monoclinic Pb<sub>6</sub>S<sub>2</sub>SeTe<sub>3</sub> [C2/m], -0.75% biaxial strain in the (001) plane / DFT (r2SCAN) / median energy of optical transitions 2.611 eV / strain energy E<sub>s</sub> 0.805 meV per atom / mean in-plane stress σ<sub>∥</sub> (positive = tensile) -0.561 GPa
orthorhombic Al<sub>2</sub>S<sub>3</sub> [Pna2<sub>1</sub>] / TASK / median energy of optical transitions 8.120 eV
cubic SiCl<sub>4</sub> [I-43m], on the lattice of SiBr4 / rev-vdW-DF2 / median energy of optical transitions 10.10 eV
LaYSc2O8 [Cm] / r2SCAN-L / median energy of optical transitions 7.898 eV
kesterite-type ZnCu2GeS4, under uniaxial strain of -1% in the [110] direction / DFT (PBEsol) / median energy of optical transitions 3.990 eV / strain energy E<sub>s</sub> 0.612 meV per atom / uniaxial stress (+ tensile, − compressive) -1.009 GPa
cubic Sr<sub>2</sub>HfPtO<sub>6</sub> [Fm-3m] / mBJ / median energy of optical transitions 8.184 eV